First-principles data

We ran DFT-HSE06 on a tantalum-on-zirconium substitution complexed with a scandium-on-zirconium substitution in m-ZrO2 and found that its pair binding energy (> 0 is attractive) for (Sc_Zr–Ta_Zr)[+] from Sc_Zr[0] + Ta_Zr[+] is 0.04 eV, its pair binding energy (> 0 is attractive) for (Sc_Zr–Ta_Zr)[0] from Sc_Zr[−] + Ta_Zr[+] is 0.24 eV and its pair binding energy (> 0 is attractive) for (Sc_Zr–Ta_Zr)[−] from Sc_Zr[−] + Ta_Zr[0] is 0.04 eV.
When Al on Hf's site next to W on Hf's site in HfZrO4 (Pc) (an ordered alloy) is calculated with DFT-HSE06, the pair binding energy (> 0 is attractive) for (Al_Hf–W_Hf)[2+] from Al_Hf[0] + W_Hf[2+] is 0.47 eV, the pair binding energy (> 0 is attractive) for (Al_Hf–W_Hf)[+] from Al_Hf[−] + W_Hf[2+] is 0.75 eV, the pair binding energy (> 0 is attractive) for (Al_Hf–W_Hf)[0] from Al_Hf[−] + W_Hf[+] is 0.46 eV, the pair binding energy (> 0 is attractive) for (Al_Hf–W_Hf)[−] from Al_Hf[−] + W_Hf[0] is 0.05 eV and the pair binding energy (> 0 is attractive) for (Al_Hf–W_Hf)[2−] from Al_Hf[−] + W_Hf[−] is 0.09 eV.
We ran DFT-HSE06 on a hafnium-on-silicon substitution complexed with an aluminum-on-silicon substitution in α-quartz SiO2 (remark: the host may rearrange around Al_Si–Hf_Si(+1)) and found that its pair binding energy (> 0 is attractive) for (Al_Si–Hf_Si)[+] from Al_Si[+] + Hf_Si[0] is 0.03 eV.
We ran DFT-HSE06 on Al on Si's site next to interstitial H in beta-Si3N4 (P63/m) and found that its pair binding energy (> 0 is attractive) for (Al_Si–H_i)[0] from Al_Si[−] + H_i[+] is 0.94 eV and its pair binding energy (> 0 is attractive) for (Al_Si–H_i)[2−] from Al_Si[−] + H_i[−] is -0.44 eV.
We ran DFT-HSE06 on a gallium-on-magnesium substitution complexed with a boron-on-magnesium substitution in rocksalt MgO and found that its pair binding energy (> 0 is attractive) for (B_Mg–Ga_Mg)[2+] from B_Mg[+] + Ga_Mg[+] is 0.02 eV and its pair binding energy (> 0 is attractive) for (B_Mg–Ga_Mg)[0] from B_Mg[+] + Ga_Mg[−] is 1.19 eV.
We ran DFT-HSE06 on a beryllium interstitial defect complexed with a beryllium-on-gallium substitution in hexagonal GaN and found that its pair binding energy (> 0 is attractive) for Fermi energy at the valence band edge is 1.57 eV, its pair binding energy (> 0 is attractive) for Fermi energy at mid-gap is 1.98 eV, its pair binding energy (> 0 is attractive) for Fermi energy at the conduction band edge is 1.98 eV and its pair binding energy (> 0 is attractive) for neutral pair from neutral constituents is 4.77 eV.
When an oxygen interstitial defect complexed with a missing silicon atom in 4H-SiC is calculated with DFT-HSE06 (remark: v_Si–O_i(0) can rearrange into a lower defect; v_Si–O_i can rearrange into a lower defect; v_Si can rearrange into a lower defect), the pair binding energy (> 0 is attractive) for Fermi energy at mid-gap is 3.07 eV and the pair binding energy (> 0 is attractive) for neutral pair from neutral constituents is 3.35 eV.
We ran PBE0 on a boron-on-silicon substitution complexed with an aluminum-on-silicon substitution in sinoite (Si2N2O) and found that its pair binding energy (> 0 is attractive) for (Al_Si–B_Si)[+] from Al_Si[0] + B_Si[+] is 0.39 eV, its pair binding energy (> 0 is attractive) for (Al_Si–B_Si)[0] from Al_Si[0] + B_Si[0] is 0.59 eV, its pair binding energy (> 0 is attractive) for (Al_Si–B_Si)[−] from Al_Si[−] + B_Si[0] is 0.41 eV and its pair binding energy (> 0 is attractive) for (Al_Si–B_Si)[2−] from Al_Si[−] + B_Si[−] is -0.64 eV.